Simulation summary

We ran r2SCAN on MgNa2GeO4 (Pc, monoclinic) and found that its Cv (T = 50 K) is 22.4 J/(mol K), its Cv (T = 100 K) is 64.8 J/(mol K), its Cv (T = 200 K) is 123.2 J/(mol K), its Cv (T = 298 K) is 152.8 J/(mol K), its Cv (T = 600 K) is 184.8 J/(mol K) and its Cv (T = 1000 K) is 193.6 J/(mol K).
We ran r2SCAN on LaCuIn (P-62m) and found that its E_above_hull is 0.0 meV per atom, its cohesive energy (E_coh) is 3.87 eV atom⁻¹, its total density of states (TDOS) at EF is 0.55 per eV per atom, its bare Sommerfeld coefficient is 3.90 mJ/(mol K²) and its calculated density is 7.47 g/cm^3.
When Zr3BN (Cmcm) is calculated with r2SCAN, the E_above_hull is 74 meV per atom, the cohesive energy (E_coh) is 6.68 eV atom⁻¹, the total density of states (TDOS) at EF is 0.54 per eV per atom, the bare Sommerfeld coefficient is 6.30 mJ/(mol K²) and the calculated density is 6.60 g/cm^3.
We ran r²SCAN+U, quasi-harmonic to first order, at constant pressure, with the electrons' part, if any on MnCaNaO4 (Pnma, orthorhombic) and found that its isobaric heat capacity Cp at 300 K from r2SCAN with a Hubbard U correction is 137.2 J/(mol K).
We ran PBEsol+DMFT on PtCoW (Imm2, orthorhombic) (-2% uniaxial strain along [010]) and found that its Sommerfeld coefficient γ is 7.083 mJ/(mol K²).
We ran r2SCAN on PtAgSr2O6 (P2_1/c, monoclinic) and found that its Cv (T = 50 K) is 47 J/(mol K), its Cv (T = 100 K) is 107 J/(mol K), its Cv (T = 200 K) is 178 J/(mol K), its Cv (T = 298 K) is 210 J/(mol K), its Cv (T = 600 K) is 238 J/(mol K) and its Cv (T = 1000 K) is 245 J/(mol K).
When V12GeAs3 (Fm-3, cubic) is calculated with PBEsol+DMFT, the Sommerfeld coefficient γ is 35.17 mJ/(mol K²).
When a (100)-oriented surface of Ti4CO5 (C2/m, monoclinic) (12.2 Å film) is calculated with PBEsol+DMFT, the Sommerfeld coefficient γ is 9.94 mJ/(mol K²).
When GaTi3CN (P-3m1, trigonal) is calculated with r2SCAN, the E_above_hull is 14 meV per atom, the cohesive energy (E_coh) is 6.10 eV atom⁻¹, the total density of states (TDOS) at EF is 0.43 per eV per atom, the bare Sommerfeld coefficient is 6.06 mJ/(mol K²) and the calculated density is 5.46 g/cm^3.
We ran r2SCAN on GaZn2SbO6 (R3, rhombohedral) and found that its vibrational entropy S_vib at T = 50 K is 10 J/(mol K), its vibrational entropy S_vib at T = 100 K is 43 J/(mol K), its vibrational entropy S_vib at T = 200 K is 121 J/(mol K), its vibrational entropy S_vib at T = 298 K is 189 J/(mol K), its vibrational entropy S_vib at T = 600 K is 339 J/(mol K) and its vibrational entropy S_vib at T = 1000 K is 460 J/(mol K).
Experimentally, In2Se (phase not stated) has a density of 6.17 g/cm³. When In2Se (I41/amd) is calculated with r²SCAN+rVV10, the E_above_hull is 59 meV per atom, the cohesive energy (E_coh) is 3.04 eV atom⁻¹, the total density of states (TDOS) at EF is 0.22 per eV per atom, the bare Sommerfeld coefficient is 1.59 mJ/(mol K²) and the calculated density is 6.92 g/cm^3.
We ran r2SCAN on monoclinic double perovskite HfMgLa2O6 and found that its vibrational entropy S_vib at T = 50 K is 17 J/(mol K), its vibrational entropy S_vib at T = 100 K is 59 J/(mol K), its vibrational entropy S_vib at T = 200 K is 148 J/(mol K), its vibrational entropy S_vib at T = 298 K is 222 J/(mol K), its vibrational entropy S_vib at T = 600 K is 376 J/(mol K) and its vibrational entropy S_vib at T = 1000 K is 499 J/(mol K).